Calculated properties

## monoclinic In2SrCl8 (#13)
r2SCAN+rVV10 results
main component V_zz of the EFG tensor at Sr: 1.55 ×10²¹ V/m²
quadrupole asymmetry parameter for strontium: 0.31
Sr quadrupolar coupling magnitude: 11.4 MHz
maximum strontium nuclear quadrupole resonance (NQR) frequency: 1.89 MHz
main component V_zz of the EFG tensor at In: -5.61 ×10²¹ V/m²
quadrupole asymmetry parameter for indium: 0.61

## tetragonal Zr2Ba3O7 (#139)
r²SCAN results
net magnetic moment μ: 0.00 Bohr magnetons per atom

## tetragonal Ga3ZnLa (#107)
r²SCAN results
average volume per atom: 19.9 Å³/atom

## monoclinic Pb2VO8Se2Cl (#4)
B3LYP results
computed E_gap: 3.16 eV
expt.: Pb2VO8Se2Cl (monoclinic): band gap = 2.41 eV

## HgZnTe (Hg fraction 0.375)–MgSTe (Te fraction 0.75) heterointerface, pseudomorphic on CdSe0.75Te0.25(001)
HSE06+SOC results
CBO (MgS0.25Te0.75 relative to Hg0.375Zn0.625Te): 0.840 eV
VBO (Hg0.375Zn0.625Te relative to MgS0.25Te0.75): 0.985 eV
computed band gap E_g of Hg0.375Zn0.625Te: 0.973 eV
computed band gap E_g of MgS0.25Te0.75: 2.798 eV

## ZnO(10-10) [P63mc] with a HfO2(001) [Pbca] overlayer
r2SCAN+rVV10 results
work of separation W_sep: 1.67 J/m^2
shortest film–substrate distance: 1.95 Å
interface dipole: 0.41 eV

## chalcopyrite ZnGeP2 (211) surface
r²SCAN results
specific surface energy: 0.97 J/m^2

## monoclinic Pt2BaSb2 (110) surface (#12), 4.8 Å film
r2SCAN+rVV10+SOC results
electronic density of states near the Fermi level (within about 0.2 eV): 0.496 states/eV per atom

## orthorhombic PuSm2N4 (#55)
r2SCAN shifted to the HSE06 gap results
remark: 4f levels left out
computed offset of the absorption onset above the band gap: 0.04 eV
direct optical absorption onset E_onset at 10 μm⁻¹: 2.07 eV
ideal solar cell efficiency η (thickness L = 0.5 μm, direct absorption): 20.9 %

## Hf3Zr3MnSb2 (P-62m)
r²SCAN results
d ln μ/d ln V of the magnetic moment μ: 1.55
inverse volume compressibility: 112 GPa

## orthorhombic Ir6ZrMg5 (#65)
r²SCAN results
main component V_zz of the EFG tensor at Zr: -0.36 ×10²¹ V/m²
quadrupole asymmetry parameter for zirconium: 0.78
Zr quadrupolar coupling magnitude: 1.55 MHz
maximum zirconium nuclear quadrupole resonance (NQR) frequency: 0.424 MHz

## trigonal AuAg2Mg3 (#164)
r²SCAN results
unscreened Drude plasma frequency ħω_p: 7.94 eV
minimum principal-axis bare plasma energy ħω_p,min: 7.74 eV
lowest-energy plasmon: 7.92 eV
localized surface plasmon resonance quality factor −ε_1/ε_2 at 633 nm: 0.78
percentage of solar radiation absorbed by an opaque slab: 17 %
luminous transmittance T_lum for a 10 nm thin film: 20 %